Q: What does GFN1-xTB (tight binding) give for rhombohedral ordered Si<sub>0.5</sub>Ge<sub>0.5</sub> (R-3m)?
A: The unit cell volume (hexagonal axes) is 551.9 Å³ and the number of atoms in the cell is 24.

Q: What does PET-OMAD-S (machine-learned potential) give for tetragonal Au<sub>2</sub>Ca<sub>3</sub>SrSb<sub>2</sub> (P-4m2)?
A: The unit cell volume is 209.3 Å³ and the number of formula units Z is 1.

Task: estimate the r2SCAN+rVV10 result for orthorhombic PbTlTe<sub>2</sub>Cl<sub>2</sub> (Cmcm).
Answer: unit cell volume (Z = 4) 725.5 Å³ and volume per atom 30.23 Å³

Q: What does DFT (PBEsol) give for cubic Ca<sub>4</sub>Se<sub>3</sub>O (Pm-3m)?
A: The unit cell volume (Z = 1) is 183.7 Å³.

Q: What does PBE+U give for Eu3Pd7C2 (R-3m)?
A: The unit cell volume (hexagonal axes) is 635.0 Å³ and the number of formula units Z is 3.

Task: estimate the r2SCANh result for CdHgZn4S6 (P3m1).
Answer: unit cell volume 258.0 Å³ and number of atoms in the cell 12

Q: What does DFT (r2SCAN) give for Mg4SSe2Te (C2)?
A: The unit cell volume (16 atoms) is 430.4 Å³.

Q: What does DFT (r2SCAN) give for monoclinic InIrBa<sub>5</sub> (C2/c)?
A: The unit cell volume (28 atoms) is 1357 Å³ and the volume per atom is 48.48 Å³.

Task: estimate the hybrid DFT (HSE06) result for Y2Zr2O7 (Fd-3m).
Answer: unit cell volume (Z = 8) 1148 Å³

Q: What does DFT (r2SCAN) give for tetragonal AlIn<sub>5</sub>P<sub>2</sub>As<sub>4</sub> (P4mm)?
A: The unit cell volume (Z = 1) is 259.1 Å³.

Q: What does DFT (r2SCAN) give for tetragonal Pd<sub>2</sub>NpGe<sub>2</sub> (I4/mmm)?
A: The unit cell volume is 187.3 Å³ and the number of formula units Z is 2.

Q: What does DFT (r2SCAN) give for double perovskite RuYbSr<sub>2</sub>O<sub>6</sub>?
A: The unit cell volume (20 atoms) is 267.8 Å³ and the volume per atom is 13.39 Å³.